DFT-r2SCAN gives Ta2CuGa3 in P63/mmc a real part of the dielectric function at 633 nm of 9.7 and an imaginary part of the dielectric function at 633 nm of 21.

DFT-r2SCAN gives the (001) surface of MgGa2SiAs4 in I-42m (ending in half a plane of Ga over 2 As, from the bulk band edges) a surface electron affinity (EA) of 3.90 eV.

r²SCAN+U predicts that TlCr₂SnO₈ in C2/m has an electronic density of states at the Fermi level N(E_F) of 0.23 per eV per atom.

DFT-r2SCAN predicts that CaB₂C₂ in I4/mcm has an optical permittivity ε_opt of 12.2, an ε_ionic of 6.57, an index of refraction (n) of 3.50, a linear birefringence of 0.865, a sub-bandgap reflectance of 0.308 and an α_e of 9.95 Å³ per formula unit.